Simulation summary

We ran DFT-r2SCAN on O10PuTa3 (space group Fddd, No. 70) and found that its volume of the conventional unit cell (Z = 8) is 1524 Å³ and its volume per atom is 13.61 Å³.

We ran DFT-r2SCAN on Ca2PtN2 (space group Immm) and found that its cell volume V is 149.6 Å³ and its number of formula units Z is 2.

When ZrTaSi (space group I4/mmm) is calculated with DFT-PBEsol, the cell volume is 212.8 Å³, the number of formula units Z is 4 and the volume per atom is 17.73 Å³.

We ran PET-OMAD-S (machine-learned potential) on MoSi8Ti2Zr (space group C222, No. 21) and found that its volume of the conventional unit cell is 342.3 Å³ and its number of formula units Z is 2.